Calculated properties

crystal & space group & method & result \\
\hline
CrB$_3$ & R$\bar{3}$m, no. 166 & DFT (PBEsol) & cell volume (hexagonal axes) 186.5 Å³; number of formula units Z 6; volume per atom 7.771 Å³ \\
PbSe & Cmcm, no. 63 & r2SCAN meta-GGA & cell volume 235.3 Å³; number of atoms in the cell 8 \\